Formula & Symmetry & Method & Mean electron mass [m_e] \\
\hline
PaSbS$_{4}$ & C2/m, monoclinic & r2SCAN+rVV10 & 3.10 \\
Sc$_{2}$I$_{2}$Br & C2/m, monoclinic & r2SCAN+rVV10 & 1.80 \\